DFT results

Calculations on a (20-1)-oriented surface of Sr2Ca(BO3)2 (C2/m) (O termination above B, from the bulk band edges) with r²SCAN yield a surface ionization energy of 5.45 eV.

With HSE, we obtain for Zr2N2O (C2/m) a lowest optical phonon at the zone centre (negative if imaginary) of 128.3 cm⁻¹.